DFT results

Within r2SCAN, Ru2AlSi (P4/mmm) is found to have an elastic shear modulus of 136 GPa, a Young modulus of 346 GPa, a Poisson's ratio of 0.27, a calculated density of 8.40 g/cm^3, a B of 253 GPa and a universal elastic anisotropy (A_U) of 0.06.
Within r2SCAN, BaZnAsO (#164) is found to have an elastic shear modulus of 28.2 GPa, a Young modulus of 73.8 GPa, a Poisson's ratio of 0.31, a calculated density of 5.59 g/cm^3, a B of 64.6 GPa and a universal elastic anisotropy (A_U) of 0.39.